According to HSE, PtGeSi (#189) (remark: doubtful: this method may have relaxed the cell to another structure than the given one) has a volume of the conventional unit cell (9 atoms) of 151.6 Å³ and a volume per atom of 16.84 Å³.
At the GGA-PBEsol level, FeSb (Cmcm) shows a volume of the conventional unit cell (8 atoms) of 134.5 Å³.
At the PET-OMat-S (machine-learned potential) level, YNpSb2 (#123) shows a volume of the conventional unit cell (Z = 1) of 121.2 Å³.
According to HISS, CaTiPt2Sn (I-4m2) has a volume of the conventional unit cell (10 atoms) of 204.3 Å³.
According to GGA-PBE, InGaY2N4 (#111) has a volume of the conventional unit cell of 128.3 Å³, a number of atoms in the cell of 8 and a volume per atom of 16.04 Å³.
According to r²SCAN, Au2Hg3 (#213) has a volume of the conventional unit cell of 417.8 Å³ and a number of formula units Z of 4.
At the r²SCAN level, TlHfTe2 (P3m1) shows a volume of the conventional unit cell of 133.4 Å³, a number of atoms in the cell of 4 and a volume per atom of 33.35 Å³.
According to HSE, Tl2Pd3Te4 (#70) has a volume of the conventional unit cell (72 atoms) of 2063 Å³.
According to HSE, Zn4N2HF (#22) has a volume of the conventional unit cell of 348.3 Å³ and a number of atoms in the cell of 32.
At the HISS level, ScNi4Zn (#216) shows a volume of the conventional unit cell of 298.2 Å³, a number of formula units Z of 4 and a volume per atom of 12.42 Å³.
At the r²SCAN level, zirconium tetrafluoride (#14) shows a volume of the conventional unit cell (Z = 4) of 240.1 Å³ and a volume per atom of 12.00 Å³.
At the r²SCAN level, SrAgO2 (#123) shows a volume of the conventional unit cell (Z = 1) of 59.28 Å³.
According to r²SCAN, CuTeSe (#198) has a volume of the conventional unit cell (Z = 4) of 261.1 Å³.
At the rVV10 level, Ge2Ga2S5 (#164) shows a volume of the conventional unit cell of 181.3 Å³ and a number of atoms in the cell of 9.
According to GGA-PBE, zirconium silicate (#5) has a volume of the conventional unit cell of 571.2 Å³ and a number of atoms in the cell of 24.
According to PET-OMAD-S (machine-learned potential), ReGaSi (#129) has a volume of the conventional unit cell of 81.20 Å³ and a number of atoms in the cell of 6.
At the DFT-LDA level, Si2C3 (#160) shows a volume of the conventional unit cell (hexagonal axes, 30 atoms) of 273.5 Å³ and a volume per atom of 9.116 Å³.
According to rev-vdW-DF2, Ti6SiC2F6 (#162) has a volume of the conventional unit cell of 185.1 Å³ and a number of formula units Z of 1.
According to r²SCAN, InB5P6 (Cm) has a volume of the conventional unit cell (24 atoms) of 330.0 Å³.
At the AM05 level, rutile tin dioxide (#136) shows a volume of the conventional unit cell (Z = 2) of 73.47 Å³.
According to HSE, Li2B2SeS3 (#5) has a volume of the conventional unit cell of 245.1 Å³, a number of formula units Z of 2 and a volume per atom of 15.32 Å³.
According to GGA-PBE, YbCuGeH (#129) has a volume of the conventional unit cell (Z = 2) of 116.8 Å³.
According to r²SCAN, Li2TaO3 (#12) has a volume of the conventional unit cell (Z = 4) of 229.2 Å³.
According to r2SCAN+rVV10, In2UO6 (#150) has a volume of the conventional unit cell of 359.1 Å³ and a number of formula units Z of 3.